When cubic RhPtP [#216] is calculated with DFT (r2SCAN), the Rh-4d N(EF) per eV per Rh atom is 0.94, the Pt-5d N(EF) per eV per Pt atom is 0.51 and the P-3p N(EF) per eV per P atom is 0.45. We ran hybrid DFT (HSE06) on Mg at the Ga position (MgGa) in chalcopyrite-ordered Ga2SbAs and found that its charge-state transition level (0/1-) referenced to the VBM is 0.01 eV and its charge-state transition level (0/1-) under the CBM is 1.05 eV. We ran DFT (r2SCAN) on tetragonal CaPt2AlSi [#119] and found that its imaginary part of the dielectric constant due to interband transitions at 0.5 eV is 72, its imaginary part of the dielectric constant due to interband transitions at 0.75 eV is 50, its imaginary part of the dielectric constant due to interband transitions at 1 eV is 21, its imaginary part of the dielectric constant due to interband transitions at 1.25 eV is 27, its imaginary part of the dielectric constant due to interband transitions at 1.5 eV is 30 and its imaginary part of the dielectric constant due to interband transitions at 2 eV is 13. We ran r²SCAN+rVV10 on tetragonal LaTeCl [#129] (at 300 K) and found that its lattice thermal conductivity along the a axis is 4.6 W m⁻¹ K⁻¹, its b-direction phonon thermal conductivity kph is 4.6 W m⁻¹ K⁻¹ and its κL along c is 3.5 W m⁻¹ K⁻¹.